Computed values

## Fe4Rh3Pd (P4/mmm), (1 0 4) surface plane
DFT (r2SCAN) results
WF: 4.71 eV

## ZrSnBi (P4/nmm)
r2SCAN+rVV10 results
reflectance at 450 nm: 52 %
reflectance at 550 nm: 50 %
reflectance at 633 nm: 50 %
reflectance at 650 nm: 49 %

## FeSi1−xRhx (x = 0.767) (Pm-3m), substitutionally disordered alloy
DFT (r2SCAN) results
remark: The cell didn't keep the structure that is given, since its atoms moved up to 1.5 Å from their sites and it was strained by 24%, so its values are those of a distorted form
mixing energy per atom (ΔE_mix): 65.0 meV/atom
ΔH_mix/[x(1 − x)]: 0.727 eV per shared site
total spin moment per atom: 1.80 Bohr magnetons per atom
volumetric mass density: 9.04 g/cm3
departure of the cell volume from Vegard's law (positive if larger): 12.9 %

## Zr2CBi (R3m)
DFT (r2SCAN) results
4d-projected local density of states at the Fermi level per eV per zirconium atom: 0.52
2p-projected local density of states at the Fermi level per eV per carbon atom: 0.070
6s-projected local density of states at the Fermi level per eV per bismuth atom: 0.014
6p-projected local density of states at the Fermi level per eV per bismuth atom: 0.51

## MgAg2In (Fm-3m)
DFT (r2SCAN) results
ε2 at 3 eV excluding the intraband (Drude) term: 11
ε2 at 5 eV excluding the intraband (Drude) term: 1.7

## V5Fe2 (C2/m)
DFT (r2SCAN) results
elastic constant C44: 59.1 GPa
elastic constant C55: 77.0 GPa
elastic constant C66: 53.7 GPa
elastic constant C15: -29.6 GPa
elastic constant C25: 4.2 GPa
elastic constant C35: 29.4 GPa

## Zn3Ta14S24 (P1)
DFT (r2SCAN) results
electronic DOS at the Fermi energy: 0.046 per eV per atom

## orthorhombic ZnSiN2 (Pna2_1), Si-site vacancy (VSi), at the defect's most favorable μ limit
r2SCAN with HSE06 band edges results
remark: further charges may be stable
defect formation energy at the valence band maximum (q = -4): 18.67 eV

## Tl8PaSe6 (R-3)
r2SCAN+rVV10 results
minimum protactinium–selenium bond distance d_min: 2.88 Å
minimum thallium–selenium bond distance d_min: 2.96 Å

## Mg2AgGaTe4 (I-42m), uniaxial ε_[001] = +4.5%, ε⊥ = 0
HISS results
wavenumber of the lowest-lying optical phonon at the Brillouin zone centre (negative if imaginary): 47.49 1/cm

## Ir16Si15As (Cm)
DFT (r2SCAN) results
magnetization M: 0.00 Bohr magnetons per atom

## C12H18BrNO3 (P2_1)
r2SCAN+rVV10 results
C 2p electron count per atom (filled states): 2.8
normalized first moment of the occupied C 2p projected density of states about the VBM: -4.40 eV
H 1s electron count per atom (filled states): 0.7
normalized first moment of the occupied H 1s projected density of states about the VBM: -4.61 eV
O 2p electron count per atom (filled states): 4.5
normalized first moment of the occupied O 2p projected density of states about the VBM: -3.29 eV

## Ga2Y3N5 (R3m)
HSE12+SOC results
calculated band-gap energy: 2.41 eV

## Y5Pd2Au (I4/mcm)
DFT (r2SCAN) results
(ρλ)_max (worst transport axis): 29.7 ×10⁻¹⁶ Ω m²
current spin polarization: -2 %

## HfIr4Al3 (P4/mmm)
DFT-PBEsol results
remark: without LO-TO splitting
highest-frequency Γ mode without LO–TO splitting: 380 1/cm

## CaMn7O12 (Im-3)
r2SCAN+U results
average phonon frequency of the Ca atoms: 164 1/cm
average phonon frequency of the Mn atoms: 277 1/cm
average phonon frequency of the O atoms: 396 1/cm